## chalcopyrite cadmium germanium diphosphide, -0.5% biaxial strain in the (001) plane
PBEsol results
strain energy: 0.342 meV/atom
mean in-plane stress σ∥ (positive = tensile): -0.498 GPa

## trigonal AgYSeS (P3m1), -1% biaxial strain in the (0001) plane
CHGNet 0.3.0 (machine-learned potential) results
strain energy: 0.612 meV/atom
mean in-plane stress σ∥ (positive = tensile): -0.399 GPa

## tetragonal Al2CaTe4 (P4/nbm), +1% biaxial strain in the (001) plane
r²SCAN results
strain energy: 1.110 meV/atom
mean in-plane stress σ∥ (positive = tensile): 0.543 GPa

## rhombohedral Lu4Ba3O9 (R3), +2.4% biaxial strain in the (10-10) plane, other dimensions held
r²SCAN results
remark: doubtful: two programs disagree under PBEsol
strain energy: 15.48 meV/atom

## rock-salt InN (Fm-3m), -2.4% biaxial strain in the (001) plane, other dimensions held
PBEsol results
strain energy: 20.92 meV/atom
mean in-plane stress σ∥ (positive = tensile): -11.61 GPa

## cubic SrBa3O4 (Pm-3m), +3% shear strain between [110] and [001]
rigid-ion Morse (force field) results
strain energy: 1.069 meV/atom
σ_shear: 0.573 GPa

## orthorhombic Ti3SrBa2O9 (Amm2), -4.5% biaxial strain in the (010) plane
rigid-ion Morse (force field) results
remark: doubtful
strain energy: 60.98 meV/atom
mean in-plane stress σ∥ (positive = tensile): -18.48 GPa

## A15 IrV3, +4.5% shear strain between [110] and [001]
r²SCAN results
strain energy: 9.658 meV/atom
σ_shear: 5.042 GPa

## Hg2SO4 (P2/c), +2.4% biaxial strain in the (001) plane, other dimensions held
MACE-MPA-0+D3(BJ) (machine-learned potential) results
strain energy: 5.710 meV/atom
mean in-plane stress σ∥ (positive = tensile): 2.099 GPa

## B1 tantalum(IV) carbide, +1.6% biaxial strain in the (110) plane, other dimensions held
PET-OMat-S (machine-learned potential) results
strain energy: 12.49 meV/atom
mean in-plane stress σ∥ (positive = tensile): 10.69 GPa

## trigonal SnAl2ZnO6 (P-3m1), +0.8% biaxial strain in the (0001) plane
r²SCAN+D3(BJ) results
strain energy: 1.553 meV/atom
mean in-plane stress σ∥ (positive = tensile): 2.820 GPa

## trigonal Zn3Cd3S2Se4 (P3m1), -1.6% uniaxial strain along [1-100]
r²SCAN+D3(BJ)-ATM results
strain energy: 1.102 meV/atom
uniaxial normal stress (compression negative): -0.899 GPa

## CaCu5-type Co5Y, -2% uniaxial strain along [11-20]
SevenNet-0 (machine-learned potential) results
strain energy: 2.040 meV/atom
uniaxial normal stress (compression negative): -2.367 GPa

## Au2CuSn (R3m), -1.5% biaxial strain in the (10-10) plane
SG4 results
remark: doubtful
strain energy: 1.162 meV/atom

## orthorhombic Ni3Cu3V2 (Pmmm), +3.6% uniaxial strain along [010], other dimensions held
PET-OMat-S (machine-learned potential) results
remark: doubtful: it relaxed to a cell whose proportions differ from the given one's by over 8%
strain energy: 9.816 meV/atom
uniaxial normal stress (compression negative): 7.039 GPa

## orthorhombic Pt2Mo (Immm), -1% biaxial strain in the (010) plane
SevenNet-l3i5 (machine-learned potential) results
strain energy: 2.314 meV/atom
mean in-plane stress σ∥ (positive = tensile): -2.442 GPa

## TiAl3-type InPd3, -3% biaxial strain in the (001) plane, other dimensions held
PET-OMat-S (machine-learned potential) results
strain energy: 29.40 meV/atom
mean in-plane stress σ∥ (positive = tensile): -10.44 GPa

## triclinic C4H8N10O8 (P-1), -0.8% biaxial strain in the (010) plane
r²SCAN+D3(BJ) results
strain energy: 0.119 meV/atom
mean in-plane stress σ∥ (positive = tensile): -0.244 GPa

## rhombohedral PdSrH6 (R-3m), -1.5% uniaxial strain along [0001]
WC results
strain energy: 0.354 meV/atom
uniaxial normal stress (compression negative): -0.811 GPa

## AlSb (P63/mmc), +1% biaxial strain in the (0001) plane
PBEsol results
remark: doubtful
strain energy: 1.276 meV/atom

## orthorhombic Cu2Fe (Fmmm), +1.5% biaxial strain in the (001) plane, other dimensions held
EAM (force field) results
remark: not the ground state
strain energy: 4.310 meV/atom
mean in-plane stress σ∥ (positive = tensile): 3.679 GPa

## M-type LuTaO4 (C2/c), -1.5% uniaxial strain along [001], other dimensions held
PET-MAD-S 1.6 (machine-learned potential) results
strain energy: 2.949 meV/atom
uniaxial normal stress (compression negative): -5.369 GPa

## monoclinic AlGaB2P4 (Pm), -2.4% biaxial strain in the (100) plane, other dimensions held
r²SCAN results
strain energy: 18.13 meV/atom
mean in-plane stress σ∥ (positive = tensile): -7.998 GPa

## Mg4HgPbSe4Te2 (Cm), +3% biaxial strain in the (010) plane
CHGNet 0.3.0 (machine-learned potential) results
strain energy: 3.319 meV/atom
mean in-plane stress σ∥ (positive = tensile): 0.643 GPa